{"compound": "LiRuIrSi", "space_group": "F-43m", "method": "DFT-HSE06", "computed band gap [eV]": 0.00}
{"compound": "alpha-CuNb2O6", "system": "(001) surface plane, terminated by O over 2 O, from the bulk band edges", "method": "DFT-HSE06", "surface EA [eV]": 5.19}
{"compound": "CaMn8S16", "space_group": "P-3m1", "system": "at 600 K", "method": "r²SCAN+rVV10", "100 × F_cubic/F_harmonic at classical thermal displacements": 28, "four-phonon share of heat-carrying phonon scattering in per cent": 7, "percentage contribution of tunneling to thermal conductivity": 15}
{"compound": "TaPd5Al", "space_group": "P4/mmm", "method": "DFT-r2SCAN", "elastic constant C11 [GPa]": 266, "elastic constant C12 [GPa]": 148, "elastic constant C13 [GPa]": 143, "elastic constant C33 [GPa]": 252, "elastic constant C44 [GPa]": 89.9, "elastic constant C66 [GPa]": 88.7}
{"compound": "Na2Pb3NpSe6", "space_group": "C2/m", "method": "r²SCAN+rVV10", "electron effective mass me* at 6° from c [m₀]": 4.4, "electron effective mass along the b axis [m₀]": 5.8, "electron effective mass at 6° from the normal to the bc plane [m₀]": 11}
{"compound": "AgCu8Se6", "space_group": "R-3", "method": "DFT (LDA)", "near-Fermi-level density of states (DOS, window half-width ≈ 0.4 eV) [states/eV per atom]": 0.537}
{"compound": "MnFe2Ge3", "space_group": "Cmmm", "method": "DFT-r2SCAN", "ρλ product along the least favorable axis [×10⁻¹⁶ Ω m²]": 23.0}
{"compound": "CoRuS4", "space_group": "P21/c", "system": "99Ru Mössbauer spectrum", "method": "DFT-r2SCAN", "ruthenium isomer shift referenced to metallic ruthenium [mm/s]": -0.43, "Ru quadrupole coupling constant [mm/s]": 0.26, "main component Vzz of the EFG tensor at Ru [×10²¹ V/m²]": 3.32, "(Vxx − Vyy)/Vzz at the Ru site": 0.87}
{"compound": "BaScB2O6", "space_group": "R-3", "method": "DFT-r2SCAN", "heat of formation [eV per atom]": -2.95}
{"compound": "La5CuBi3", "space_group": "P6_3/mcm", "system": "(0001) surface plane", "method": "DFT-r2SCAN", "E_vac − EF [eV]": 2.61}
{"compound": "AgZn2AlTe4", "space_group": "I-42m", "system": "point defect Zn_Al, in the growth that favours it most", "method": "r²SCAN+rVV10 with HSE06 band edges", "defect formation energy with EF halfway between the VBM and CBM [eV]": -0.11}
{"compound": "Ti2FeAl2", "space_group": "I4_1/amd", "method": "DFT-r2SCAN", "ρλ product along the least favorable axis [×10⁻¹⁶ Ω m²]": 122, "spin polarisation of the current [%]": -48}
{"compound": "NaBa3NpO6", "space_group": "R-3c", "method": "DFT-r2SCAN", "energy above the hull (EAH) [meV atom⁻¹]": 0.0, "cohesion energy [eV per atom]": 5.58, "crystal density [g/cm^3]": 6.50, "formation enthalpy with spin-orbit coupling [eV per atom]": -2.997}
{"compound": "K3Nb3O6(BO3)2", "space_group": "P31m", "method": "DFT-r2SCAN", "main component Vzz of the EFG tensor at K [×10²¹ V/m²]": 1.89, "(Vxx − Vyy)/Vzz at the K site": 0.39, "magnitude of the K quadrupole coupling constant [MHz]": 2.76, "highest pure quadrupole resonance frequency of potassium [MHz]": 1.42, "main component Vzz of the EFG tensor at Nb [×10²¹ V/m²]": -2.64, "(Vxx − Vyy)/Vzz at the Nb site": 0.00}
{"compound": "AuScS2", "space_group": "R-3m", "system": "at 600 K", "method": "DFT-r2SCAN", "100 × F_cubic/F_harmonic at classical thermal displacements": 29, "four-phonon share of heat-carrying phonon scattering in per cent": 19, "percentage contribution of tunneling to thermal conductivity": 4}
{"compound": "FePd6Cu", "space_group": "P4/mmm", "method": "r²SCAN + SOC", "μ_orb of Cu (spins ∥ c) [μ_B]": 0.004, "orbital moment of Cu for a-axis magnetisation [μ_B]": 0.003}